According to r2SCAN+D3(BJ)-ATM, C₈H₄I₂O₂ (C2/c) (remark: doubtful: it includes the strain energy of another functional's geometry) has a formation energy of -0.09 eV per atom.